Calculated properties

When the neutral V<sub>O</sub> defect in Al<sub>2</sub>Ge<sub>2</sub>O<sub>7</sub> in C2/c, monoclinic is calculated with r²SCAN, the change in net spin moment caused by a single vacancy is 0.00 μ_B. When Ca2PtN2 in I4/mmm is calculated with r²SCAN, the net spin moment is 0.00 μ_B/atom. When Ir<sub>3</sub>Tm<sub>5</sub> in P6<sub>3</sub>/mcm, hexagonal is calculated with r²SCAN (remark: metallic, and in good metals electrons carry most of the heat), the B/G is 3.02, the longitudinal speed of sound is 3.28 km s⁻¹, the transverse elastic wave velocity v<sub>t</sub> is 1.57 km s⁻¹, the Debye sound velocity v<sub>D</sub> is 1.77 km s⁻¹, the Debye temperature is 188 K and the minimum lattice thermal conductivity κ<sub>min</sub> is 0.46 W/(m K). When LaO<sub>6</sub>SbSn in P312, trigonal is calculated with r²SCAN, the dE_g/dT due to thermal expansion at 300 K is -0.11 meV/K, the zero-point lattice expansion (ZPLE) contribution to the band gap ZPR is -48 meV and the thermal expansion contribution to the band gap renormalization at 300 K (including zero-point expansion) is -65 meV. We ran r²SCAN on Th(AsO4)Br in C2/m and found that its convex hull distance ΔE<sub>hull</sub> is 0.0 meV atom⁻¹, its cohesive energy is 5.51 eV/atom, its ρ is 6.06 g cm⁻³ and its formation energy with SOC is -2.434 eV/atom. When B<sub>2</sub>CaPdPt<sub>6</sub>Sr<sub>2</sub> in R-3m, rhombohedral is calculated with r²SCAN, the CIE 1976 lightness is 78, the a* coordinate in CIELAB color space is 5, the b* is 9 and the C*<sub>ab</sub> is 10. When C<sub>2</sub>H<sub>6</sub>OSe in P-1, triclinic is calculated with r2SCAN+rVV10, the density of states effective mass for electrons is 0.99 m₀, the conduction band effective density of states N<sub>c</sub> at 300 K is 2.5e+19 per cm³, the energy difference between the first and second conduction bands is 0.45 eV, the effective mass of holes is 6.3 m₀, the valence-band density-of-states effective mass is 8.6 m₀ and the effective density of states for holes at T = 300 K is 6.4e+20 per cm³. We ran PBEsol+DMFT on IrMnRuTi in P4/nmm, tetragonal and found that its largest paramagnetic-state d-shell local moment at long times is 3.768 μ_B and its max. instantaneous d moment is 3.903 μ_B. When holes in NaSmTe<sub>2</sub> in R-3m, rhombohedral is calculated with HSE06, the thermopower at 900 K for a doping level of 1e+18 cm⁻³ is 688 μV/K, the thermopower at 900 K for a doping level of 1e+19 cm⁻³ is 490 μV/K, the thermopower at 900 K for a doping level of 1e+20 cm⁻³ is 297 μV/K and the thermopower at 900 K for a doping level of 1e+21 cm⁻³ is 123 μV/K. When AsGe<sub>3</sub>La<sub>8</sub>Te<sub>4</sub> in R-3m, rhombohedral is calculated with r2SCAN+rVV10, the La 5d partial density of states at the Fermi level per eV per La atom is 0.30, the La 4f partial density of states at the Fermi level per eV per La atom is 0.032, the Ge 4s partial density of states at the Fermi level per eV per Ge atom is 0.001, the Ge 4p partial density of states at the Fermi level per eV per Ge atom is 0.090, the As 4s partial density of states at the Fermi level per eV per As atom is 0.001 and the As 4p partial density of states at the Fermi level per eV per As atom is 0.033. We ran r2SCAN+rVV10 with HSE06 band edges on a film of platinum(111) on bismuth oxychloride (001) and found that its electron Schottky barrier is 0.581 eV. When the Mg<sub>2</sub>PbS<sub>3</sub> (11-20) surface in P-3m1, trigonal (d<sub>slab</sub> = 9.5 Å) is calculated with HISS, the surface ionization energy is 5.10 eV. When Ag<sub>2</sub>HgSSiTe<sub>3</sub> in Cm, monoclinic is calculated with MACE-MPA-0 (machine-learned potential), the min. optical phonon freq. at Γ (imag. as negative) is 24.37 1/cm. We ran r2SCAN+U on AlF<sub>6</sub>KMn in Pnma, orthorhombic and found that its enthalpy of formation is -3.44 eV/atom. We ran r²SCAN on B<sub>4</sub>Ir<sub>2</sub>La<sub>2</sub>Rh<sub>3</sub> in Fmmm, orthorhombic and found that its N(E<sub>F</sub>) including spin-orbit coupling is 0.36 per eV per atom and its cohesion energy calculated with SO coupling is 6.34 eV/atom. When Ba<sub>2</sub>CdF<sub>2</sub>Te<sub>2</sub> in P-4m2, tetragonal is calculated with SevenNet-0 (machine-learned potential), the bulk elastic modulus is 34 GPa. When Bi<sub>4</sub>PtRh<sub>3</sub> in P2/m, monoclinic is calculated with r²SCAN, the minimum rhodium–bismuth bond distance d<sub>min</sub> is 2.76 Å and the minimum rhodium–platinum bond distance d<sub>min</sub> is 2.83 Å. When OPrSbZn in P4/nmm, tetragonal is calculated with r2SCAN+rVV10 (remark: 4f moments left out), the net spin moment is 0.00 μ_B/atom. We ran r²SCAN on La<sub>2</sub>Rh<sub>2</sub>Zn in P4/mbm, tetragonal and found that its reflectance at 450 nm is 52 %, its reflectance at 550 nm is 59 %, its reflectance at 633 nm is 55 % and its reflectance at 650 nm is 55 %. When the BaS<sub>4</sub>Sn<sub>3</sub> (110) surface in Pm, monoclinic is calculated with r2SCAN+rVV10 (remark: perhaps lowered by a distortion), the surface energy γ is 0.44 J/m². We ran MACE-MPA-0 (machine-learned potential) on Ag<sub>3</sub>Ni<sub>2</sub>Rh in P4/mmm, tetragonal and found that its mean atomic volume is 14.9 Å³/atom. When HNbTe<sub>2</sub> in R3m, rhombohedral is calculated with HSE06+D3(BJ), the enthalpy of formation is -0.61 eV/atom. When In substituting for Ca in CaV2O5 in Pmmn (1 in 4) is calculated with PBEsol+DMFT, the largest paramagnetic-state d-shell local moment at long times is 0.997 μ_B and the max. instantaneous d moment is 1.588 μ_B. We ran r²SCAN on AuFe<sub>2</sub>Zr<sub>5</sub> in I4/mcm, tetragonal and found that its Zr 4d partial density of states at the Fermi level per eV per Zr atom is 0.83, its Fe 3d partial density of states at the Fermi level per eV per Fe atom is 0.70 and its Au 5d partial density of states at the Fermi level per eV per Au atom is 0.087. When Al<sub>0.73</sub>Ba<sub>0.2</sub>Hf<sub>0.07</sub>O<sub>1.435</sub> glass is calculated with r2SCAN with HSE06's shift (remark: a learned potential made the glass), the theoretical E<sub>g</sub> (Tauc) is 5.722 eV and the RI at 633 nm is 1.712. When Co<sub>3</sub>O<sub>16</sub>P<sub>4</sub> in P2<sub>1</sub>/c, monoclinic is calculated with r2SCAN+U, the enthalpy of formation is -1.71 eV/atom. We ran r²SCAN on InN<sub>2</sub>Sc in P3m1, trigonal and found that its CBM effective mass is 0.22 m₀. We ran r²SCAN on B<sub>3</sub>O<sub>6</sub>Sb in C2, monoclinic (temp. 300 K) and found that its frequency at which the normalised accumulated lattice thermal conductivity reaches 50% is 65 1/cm and its frequency at which the normalised accumulated lattice thermal conductivity reaches 90% is 500 1/cm. When a rock-salt erbium arsenide (100) contact to cubic strontium titanate (100) is calculated with r2SCAN+rVV10 with HSE06 band edges (remark: this method failed a lab check: a barrier's change between two metals on one substrate; 4f levels left out), the electron Schottky barrier is 0.279 eV and the hole Schottky barrier is 3.06 eV. When the full-Heusler GeMnRh<sub>2</sub> (110) surface is calculated with r²SCAN, the surface energy γ is 1.54 J/m². When ScP in Pm-3m is calculated with PBEsol, the theoretical band gap is 0.00 eV. As measured, ScP (Fm-3m) has a band gap of 1.1 eV. We ran r2SCAN+U on V2O3 in P1 and found that its electron m* at 16° relative to the c axis is 14 m₀, its electron m* at 24° relative to [110] is 23 m₀ and its conduction-band effective mass 21° off the bc-plane normal is 32 m₀.